Task: estimate the r2SCAN+U result for trigonal FeGaIrO6 in P-31c.
Answer: atomic volume 10.4 Å3/atom

Q: What does r2SCAN give for orthorhombic Al4GeHfO10 in Amm2 (at 2.5 GPa)?
A: The atomic volume is 10.3 Å3/atom.

Q: What does HSE06 give for orthorhombic In3Ga2P2As3 in Imm2 (-2.4% biaxial strain in the (010) plane)?
A: The atomic volume is 24.2 Å3/atom.

Task: estimate the r2SCAN result for InGaBP3 in P3m1.
Answer: atomic volume 19.1 Å3/atom

Task: estimate the r2SCAN+rVV10 result for Ca2La2TeSe3 in R-3m.
Answer: atomic volume 28.4 Å3/atom

Task: estimate the r2SCAN result for monoclinic Nb6Cr in C2/m (+1% uniaxial strain along [100]).
Answer: atomic volume 17.1 Å3/atom

Q: What does r2SCAN give for Au4GaSn2Sb in P2/m?
A: The atomic volume is 22.1 Å3/atom.

Q: What does PBEsol give for K4CdZnSn2 in C2/m (C2/m order with 100% unlike pairs)?
A: The atomic volume is 35.5 Å3/atom.

Task: estimate the LDA result for Na2TlNbO4 in I-42m.
Answer: atomic volume 15.3 Å3/atom

Task: estimate the r2SCAN result for triclinic Ag3FeF8 in P1.
Answer: atomic volume 16.4 Å3/atom

Q: What does r2SCAN+rVV10 give for rhombohedral PbGe3Br8 in R-3m?
A: The atomic volume is 30.8 Å3/atom.

Q: What does PET-MAD-S 1.6 (machine-learned potential) give for hexagonal TiWCAs in P63mc?
A: The atomic volume is 13.2 Å3/atom.